Simulation summary

Within HSE06+D3, Ga(NH3)F3 [Aem2] is found to have a formation energy of -1.68 eV per atom.
B8O11Cl2 [Cmc21] was studied in r2SCAN, where its formation energy equals -2.32 eV per atom.